| compound | symmetry | system | method | remark | result |
|---|---|---|---|---|---|
| intermetallic SrMg9Pd3 | C2/m | - | r2SCAN | - | formation energy per atom -0.36 eV atom⁻¹ |
| AlNbO4 (aluminum niobate) | P2/c | - | r2SCAN | - | theoretical density 5.072 g cm⁻³; average nearest-neighbor distance 1.891 Å; a 4.542 Å; unit-cell parameter b 5.450 Å; lattice constant c 4.867 Å; β (conventional cell) 91.89 deg |
| neptunium selenide (NpSe3) | P21/m | - | r2SCAN+rVV10 | - | elastic modulus c44 15.4 GPa; elastic modulus c55 7.7 GPa; elastic modulus c66 19.1 GPa; elastic modulus c15 0.0 GPa; elastic modulus c25 0.7 GPa; elastic modulus c35 1.5 GPa |
| intermetallic Nb2W5 | R-3m | +1% biaxial strain in the (0001) plane | PET-MAD-S 1.6 (machine-learned potential) | - | min. optical phonon freq. at Γ (imag. as negative) 116.3 cm-1 |
| SrTa2O6 (strontium metatantalate) | P4/mmm | negative charge carriers (e⁻) | HSE06 + SOC | - | maximum PF/τ at 300 K 6.9 ×10¹⁰ W/(m K² s); maximum PF/τ at 600 K 20 ×10¹⁰ W/(m K² s); maximum PF/τ at 900 K 34 ×10¹⁰ W/(m K² s) |
| WC-type molybdenum monocarbide | - | - | r2SCAN | - | dominant Raman mode frequency 605 cm-1 |
| Fm-3m BaO(100) on Pbca ZnAs(010) | - | - | r2SCAN+rVV10 | - | W_sep 0.694 J m⁻²; shortest interfacial contact distance 1.83 Å; interfacial dipole shift -2.01 eV |
| lithium manganese oxide (Li5MnO4) | P-1 | - | r2SCAN+U | - | electron effective mass me* at 23° to [1−11] 2.2 m_e; electron effective mass me* at 20° to [10−1] 3.5 m_e; electron effective mass in a direction tilted 21 degrees from the a axis 18 m_e |
| La2InSn | Amm2 | 119Sn Mössbauer spectrum | r2SCAN | - | Sn isomer shift δ (vs. CaSnO3 or SnO2) 1.88 mm/s; quadrupole splitting (QS) at the Sn site 0.86 mm/s; electric field gradient Vzz at Sn -9.90 ×10²¹ V/m²; EFG asymmetry parameter η at the Sn site 0.55 |
| C3H3N7S3 | P-1 | at 1.5 GPa | r2SCAN+D3(BJ) | doubtful: the cell isn't fully relaxed | CBM effective mass 1.09 m_e |
| LiO6SbW | Pbcn | - | r2SCAN shifted to the HSE06 gap | - | refractive index for 589 nm light polarised parallel to the a-axis 2.09; real part of the refractive index for E ∥ b at 589 nm 2.02; index of refraction for c-polarized light (589 nm) 2.09 |
| sodium copper manganese sulfide (NaCu3MnS4) | P-43m | - | r2SCAN | - | volume per atom 19.2 Å³/atom |